crystal; space group; system; functional; remark; result
trigonal Au-In-Sn compound AuIn₂Sn; P3̄m1, #164; -; PBEsol; -; "shear modulus 19 GPa; Young's modulus (Y) 52 GPa"
BaSc2S4; Pnma; holes; HSE06 + SOC; -; maximum power factor divided by relaxation time at 300 K with a Seebeck coefficient magnitude of at least 100 μV/K 5.1 ×10¹⁰ W/(m K² s)
GeS(100) [Pnma] grown on Sb₂Te₃(0001) [R3̄m]; -; -; r²SCAN+rVV10; -; "work of separation per unit area 0.332 J m⁻²; closest atomic contact across the interface 3.58 Å; interfacial dipole shift 0.00449 eV"
orthorhombic Er-Zn compound ErZn₂; Imma, #74; -; r2SCAN; -; "ε2 at 3 eV excluding the intraband (Drude) term 8.0; ε2 at 5 eV excluding the intraband (Drude) term 8.8"
orthorhombic Ba₂ZnSi₃ (barium zinc silicide); Fmmm, #69; -; r2SCAN; -; "ε2 at 0.5 eV excluding the intraband (Drude) term 12; ε2 at 0.75 eV excluding the intraband (Drude) term 17; ε2 at 1 eV excluding the intraband (Drude) term 14; ε2 at 1.25 eV excluding the intraband (Drude) term 14; ε2 at 1.5 eV excluding the intraband (Drude) term 8.4; ε2 at 2 eV excluding the intraband (Drude) term 7.7"
monoclinic Ba-Ag-In compound Ba₃Ag₈In₃; C2/m, #12; -; r2SCAN; -; stiffness coefficient c46 4.7 GPa
Ni₃B(001) [Pnma]/C(111) [Fd3̄m] stack, fit 3; -; -; r²SCAN+rVV10 with HSE06 band edges; this method failed a lab check: a barrier's change between two metals on one substrate; "n-type SBH 4.65 eV; p-type SBH 0.658 eV"
rhombohedral PtInGe (platinum indium germanide); R3̄m, #166; -; r2SCAN; -; B0 114 GPa
tetragonal Ti-Cr-Mn compound TiCr₂Mn₃; P4/mmm, #123; -; r2SCAN; -; "ωp 4.97 eV; RMS Fermi velocity 4.58 ×10⁵ m/s; ρλ 9.95 ×10⁻¹⁶ Ω m²; lowest plasma frequency ωp 4.54 eV; max. plasma freq. 5.17 eV; ρ0λ along the best axis 8.63 ×10⁻¹⁶ Ω m²"
Ta3Mo5; Immm; -; r2SCAN; -; "number of electrons in occupied 5d states per Ta atom 3.9; occupied Ta 5d band center relative to the Fermi level -2.24 eV; number of electrons in occupied 4d states per Mo atom 5.3; occupied Mo 4d band center relative to the Fermi level -2.29 eV"
monoclinic LiSi₂BO₆; P2₁, #4; -; r2SCAN; -; E_f -2.8 eV atom⁻¹
rhombohedral KLaS₂ (potassium lanthanum sulfide); R3̄m, #166; point defect Zr_{La}, under the most favorable growth conditions for the defect; r²SCAN+rVV10 with HSE06 band edges; further charges may be stable; "charge-state +1 formation energy (EF at the VB maximum) -2.21 eV; charge-state 0 formation energy (EF at the VB maximum) 0.52 eV; charge-state -1 formation energy (EF at the VB maximum) 4.24 eV; charge-state -2 formation energy (EF at the VB maximum) 8.03 eV"